DFT results

formula & symmetry & system & functional & remark & result \\
\hline
SnCdCu$_{2}$S$_{3}$Se & Cc & - & MACE-MPA-0 (machine-learned potential) & - & ΔE$_{f}$ -0.34 eV per atom \\
V$_{2}$In$_{2}$O$_{7}$ & Cm & start: HSE06 & DFT (HSE06) & - & energy gap E$_{g}$ of the HSE06 starting point for one-shot GW 2.23 eV \\
Fm-3m Au(111) on Pnma YAlO3(100) & - & - & r²SCAN+rVV10 with HSE06 band edges & this method failed a lab check: a barrier's change between two metals on one substrate & E$_{c}$ − E$_{F}$ at the interface 3.73 eV; E$_{F}$ − E$_{v}$ at the interface 3.62 eV \\
V$_{6}$C$_{2}$N & P$\bar{3}$1m & - & r²SCAN & - & abs. cross section per particle volume (small sphere in water, 400–700 nm) 11 μm²/μm³; abs. cross section per particle volume (small sphere in water, 700–1350 nm) 3.9 μm²/μm³ \\
CaScBi2 & R-3m & - & HSE & - & calculated energy band gap 0.00 eV \\
Al$_{3}$ZnNi$_{4}$ & P4/mmm & - & r²SCAN & - & width of the hyperbolic region 0.00 eV; average interband dielectric loss factor ε″ over the 800–2500 nm band 14 \\
TaGaZn$_{2}$N$_{4}$ & Pmn2$_{1}$ & - & r²SCAN & - & rms displacement of Ta along the a axis at 298 K 0.053 Å; root mean square displacement (RMSD) of Ta along the crystallographic b axis at 298 K 0.056 Å; rms displacement of Ta along c at 298 K 0.061 Å; rms displacement of N along the a axis at 298 K 0.070 Å; root mean square displacement (RMSD) of N along the crystallographic b axis at 298 K 0.070 Å; rms displacement of N along c at 298 K 0.072 Å \\
RuCoSrO$_{5}$ & C2/c & - & r²SCAN+U & - & electron effective mass m* 1.30 m₀ \\
AgLaMgP$_{2}$ & P3m1 & - & GGA-PBEsol & - & harmonic mean of the directional hole effective masses 0.349 m₀; modulus of rigidity (Hill average) 45.85 GPa; aggregate Young's modulus Y (VRH) 115.5 GPa; elastic stiffness coefficient c$_{11}$ 149.3 GPa; elastic stiffness coefficient c$_{12}$ 45.74 GPa \\
FeScO$_{3}$ & Amm2 & - & CHGNet 0.3.0 (machine-learned potential) & not the ground state & lowest optical phonon frequency at Γ (imaginary shown as negative) 140.8 cm⁻¹ \\
antiperovskite SnBa$_{3}$O & - & - & CAM-B3LYP & - & calculated energy band gap 1.94 eV \\
TaInO$_{4}$ & Pnc2 & at 600 K & r²SCAN & - & cubic force at classical thermal amplitudes (% of harmonic) 20; 100 × τ$_{4ph}$⁻¹/τ$_{total}$⁻¹ for heat-carrying modes 7; off-diagonal contribution to lattice thermal conductivity in percent 10 \\
ordered Rb$_{0.75}$K$_{0.25}$H & Cmmm & - & r²SCAN+D3(BJ) & doubtful & harmonic mean of the directional hole effective masses 0.993 m₀ \\
RhOsSc$_{2}$ & Fm$\bar{3}$m & - & r²SCAN & - & ε$_{2}$^inter(3 eV) 11; ε$_{2}$^inter(5 eV) 14 \\
ordered In$_{0.5}$Al$_{0.5}$F$_{3}$ & R$\bar{3}$ & - & r²SCAN & - & ΔE$_{f}$ -3.34 eV per atom \\
TiIn$_{2}$MnO$_{6}$ & R3 & at 600 K & r²SCAN+U & - & ω at 50% κ$_{ph}$ accumulation 61 cm⁻¹; ω at 90% κ$_{ph}$ accumulation 142 cm⁻¹ \\